Computed values

compound & symmetry & method & E$_{form}$ [eV/atom] \\
\hline
K$_4$CuV$_5$O$_{15}$Cl & #75 & r2SCAN & -2.38 \\